Calculated properties

Na$_{3}$OCl(100) on an InGaSb$_{2}$(100) [zincblende (110)] substrate, fit 4 was studied in r2SCAN+rVV10, where its ideal work of separation equals 1.08 J/m^2, its minimum atom–atom distance between film and substrate equals 1.82 angstrom and its interface dipole Δ equals -2.51 eV.

CeTi2O6 in C2/c was studied in r²SCAN, where its phonon free energy F$_{ph}$(50 K) equals 66 meV per atom, its phonon free energy F$_{ph}$(100 K) equals 65 meV per atom, its phonon free energy F$_{ph}$(200 K) equals 56 meV per atom, its phonon free energy F$_{ph}$(298 K) equals 40 meV per atom, its phonon free energy F$_{ph}$(600 K) equals -44 meV per atom and its phonon free energy F$_{ph}$(1000 K) equals -212 meV per atom.

F on O's site in HfZrO4 in Pc (an ordered alloy) was studied in HSE (remark: shallow levels aren't counted), where its highest stable charge state equals 1 e and its minimum stable charge equals -1 e.

O at the N position in orthorhombic Rb$_{2}$Pt(CN)$_{4}$ in Imma (site 8i at 0.22 0.25 0.97) was studied in r2SCAN with HSE06 band edges, where its ZPL for capture of a valence-band hole (initial charge state 0) equals 2.46 eV, its relaxation energy E$_{rel}$ (hole capture, initial charge 0) equals 0.47 eV, its average phonon energy for hole capture in charge state 0 equals 126 meV, its classical barrier ΔE$_{b}$ for non-radiative hole capture in the 0 charge state equals 2.09 eV and its PL peak position for radiative hole capture by the 0 charge state equals 1.99 eV.

Within r2SCAN+rVV10 with HSE06 band edges, P63/mmc Na3As(0001) on P63/mmc WSe2(0001) is found to have a valence band discontinuity ΔE$_{v}$ (positive if higher in the film) of 0.923 eV and a conduction band discontinuity ΔE$_{c}$ (positive if higher in the film) of 0.224 eV.

I-42d CuInSe2(101) on P42/mnm MgF2(110) was studied in r2SCAN+rVV10, where its ideal work of separation equals 0.571 J/m^2, its minimum atom–atom distance between film and substrate equals 2.29 angstrom and its interface dipole Δ equals 0.449 eV.

Sc2Pt2GaGe3 in Cm was studied in r²SCAN, where its atomic volume equals 17.4 Å³ per atom.

BaNiPdZn in R3m was studied in r²SCAN, where its shear elastic modulus equals 23.8 GPa, its E equals 62.9 GPa, its transverse contraction ratio equals 0.32, its ρ$_{calc}$ equals 6.85 g/cm^3, its bulk modulus equals 56.9 GPa and its universal anisotropy index A^U equals 2.2.

Within r2SCAN with spin–orbit coupling, fibrous red P is found to have a σ/τ (undoped, best-conducting axis, 900 K) of 0.00015 ×10¹⁸ per Ω m s, an intrinsic conductivity per relaxation time σ/τ at 900 K along the second most conductive axis of 0.00011 ×10¹⁸ per Ω m s and a lowest principal conductivity over scattering time at 900 K without doping of 5.6e-05 ×10¹⁸ per Ω m s.

Within r²SCAN, ZrNiGe in P21/m is found to have an electron occupation of the 4p subshell per germanium atom of 3.2 and a germanium 4p band centre (filled states only, Fermi level at zero) of -3.56 eV.

A missing Ga atom in cubic GaAl$_{3}$Sb$_{4}$ in P$\bar{4}$3m was studied in HSE (remark: further charges may be stable), where its trap level E$_{t}$ − E$_{v}$ (2-/3-) equals 0.84 eV and its trap depth E$_{c}$ − E$_{t}$ (2-/3-) equals 0.29 eV.

Within r2SCAN+rVV10, triclinic C$_{16}$H$_{10}$Br$_{2}$F$_{4}$N$_{2}$ in P$\bar{1}$ is found to have a m* of holes at 3° from the a-axis of 0.86 m0 and a hole effective mass at 17° from the c axis of 9.3 m0.

Within r²SCAN, orthorhombic Na$_{3}$BeAlSi$_{2}$O$_{8}$ in P2$_{1}$2$_{1}$2 is found to have a dimensionless Fröhlich coupling strength for electrons of 2.56, an electron polaron binding energy E$_{p}$ of 183 meV, an effective mass of the electron polaron of 0.83 m0 and a mean longitudinal optical phonon energy of 69 meV.

GaAlN2 in P3m1 was studied in GGA-PBEsol, where its lowest zone-center optical phonon frequency (negative if imaginary) equals 181.2 cm⁻¹, its lattice thermal conductivity (κ$_{xx}$ + κ$_{yy}$ + κ$_{zz}$)/3 at 300 K equals 168.7 W/m·K, its κ$_{lat}$ ⊥ c at 300 K equals 193.8 W/m·K and its mean phonon thermal conductivity κ$_{ph}$ at 300 K, excluding phonon-isotope scattering equals 181.0 W/m·K.

Within r²SCAN, orthorhombic Zr$_{3}$MnB$_{7}$ in Cmcm is found to have a ρλ along the worst axis of 26.6 ×10⁻¹⁶ Ω m² and a spin polarization of the current of 7 %.

Within r²SCAN, ZrTaB3 in Cmcm is found to have an ε$_{2}$^inter(0.5 eV) of 53, an ε$_{2}$^inter(0.75 eV) of 38, an ε$_{2}$^inter(1 eV) of 33, an ε$_{2}$^inter(1.25 eV) of 28, an ε$_{2}$^inter(1.5 eV) of 25 and an ε$_{2}$^inter(2 eV) of 21.